Simulation summary

At the DFT-r2SCAN level, KBi(NH3) in Cm shows a conventional cell volume of 441.8 Å³ and a number of formula units Z of 4.
At the r²SCAN+rVV10 level, Ca3HgSn2As2Se2 in P-3m1 shows a volume of the conventional unit cell of 270.3 Å³ and a number of formula units Z of 1.
At the r²SCAN+rVV10 level, PbCl2-type tin(II) chloride shows a unit cell volume (12 atoms) of 310.4 Å³.
At the r²SCAN+U level, potassium lead copper nitrite (K2PbCu(NO2)6) in Fmmm shows a volume of the conventional unit cell of 1209 Å³ and a number of atoms in the cell of 88.